Computed values

rhombohedral samarium oxyfluoride, electron carriers; HSE06; maximum power factor per unit relaxation time (PF/τ) at 300 K: 18 ×10¹⁰ W/(m K² s); maximum power factor per unit relaxation time (PF/τ) at 600 K: 34 ×10¹⁰ W/(m K² s); maximum power factor per unit relaxation time (PF/τ) at 900 K: 46 ×10¹⁰ W/(m K² s)